Calculated properties

At the PET-OMat-S (machine-learned potential) level, Fe₆Nb₇ mu phase shows a unit cell volume (hexagonal axes) of 577.3 Å³ and a number of atoms in the cell of 39. According to r2SCAN, AgIn5Sn (C2/c) has a unit cell volume of 715.4 Å³ and a number of atoms in the cell of 28. According to MS2, Y₂RuLi (Fm3̄m, no. 225) has a unit cell volume (16 atoms) of 332.7 Å³. According to r2SCAN, Ga₂FeN₃ (I4̄m2, no. 119) has a unit cell volume (12 atoms) of 136.1 Å³. At the r2SCAN+D3(BJ)+SOC level, Al₃Cd₂ (P3̄m1, no. 164) shows a unit cell volume of 104.0 Å³ and a number of formula units Z of 1. At the BEEF-vdW level, Lu2TaNbSe8 (P2) shows a unit cell volume of 302.6 Å³, a number of formula units Z of 1 and a volume per atom of 25.21 Å³. According to PBEsol, Al₂AsSb (P4̄m2, no. 115) has a unit cell volume (4 atoms) of 81.88 Å³. At the r2SCAN level, In₄HgPd₅ (R3̄m, no. 166) shows a unit cell volume (hexagonal axes) of 523.5 Å³ and a number of atoms in the cell of 30.